Simulation summary

compound, symmetry, theory, remark, net moment per formula unit [μB]
SrCaHf7O16, R3, r²SCAN, -, 0.00
rhombohedral FeSnPb₂O₆, No. 146, HSE03, "doubtful: the run may have ended in a false, metastable or unconverged electronic or spin state; another spin order may be lower", 2.0
Hf5N2, C2/c, DFT-LDA, -, 0.00
orthorhombic Na₂GaTeO₄F₃, No. 74, r²SCAN, -, 0.00